Simulation summary

Q: What does r2SCAN meta-GGA give for hexagonal MgNb3S6 (P6322)?
A: The energy above hull is 0.0 meV/atom, the cohesive energy is 5.29 eV/atom, the states at Fermi level is 0.34 per eV per atom, the unenhanced Sommerfeld coefficient is 8.1 mJ/(mol K²) and the density is 4.35 g/cm³.

Task: estimate the PBEsol+DMFT result for RuW3CN3 (P-6m2).
Answer: electronic heat capacity coefficient γ 12.792 mJ/(mol K²)

Task: estimate the r2SCAN meta-GGA result for CaFe2O4-type NaRu2O4.
Answer: energy above hull 6 meV/atom, cohesive energy 4.87 eV/atom, states at Fermi level 0.28 per eV per atom, unenhanced Sommerfeld coefficient 4.62 mJ/(mol K²) and density 6.46 g/cm³

Task: estimate the r2SCAN meta-GGA result for tetragonal CaIrPdGa2 (P4/nmm).
Answer: energy above hull 1 meV/atom, cohesive energy 4.53 eV/atom, states at Fermi level 0.36 per eV per atom, unenhanced Sommerfeld coefficient 4.25 mJ/(mol K²), density 8.65 g/cm³ and formation energy with spin-orbit coupling -0.725 eV/atom

Q: What does r²SCAN+rVV10 give for Sr2GeSbTe5 (Cmc21)?
A: The energy above hull is 52 meV/atom, the cohesive energy is 3.50 eV/atom, the states at Fermi level is 0.18 per eV per atom, the unenhanced Sommerfeld coefficient is 3.96 mJ/(mol K²), the density is 5.59 g/cm³ and the formation energy with spin-orbit coupling is -0.907 eV/atom.

Task: estimate the PBEsol+DMFT result for trigonal Zr3IrCo2 (P-3m1).
Answer: electronic heat capacity coefficient γ 27.690 mJ/(mol K²)

Task: estimate the r2SCAN meta-GGA result for orthorhombic Ti2Al (Pnma).
Answer: energy above hull 9 meV/atom, cohesive energy 4.66 eV/atom, states at Fermi level 0.53 per eV per atom, unenhanced Sommerfeld coefficient 3.72 mJ/(mol K²) and density 4.08 g/cm³

Task: estimate the r2SCAN meta-GGA result for cubic Pd7Zn (Fm-3m).
Answer: energy above hull 8 meV/atom, cohesive energy 3.95 eV/atom, states at Fermi level 1.36 per eV per atom, unenhanced Sommerfeld coefficient 25.68 mJ/(mol K²) and density 11.44 g/cm³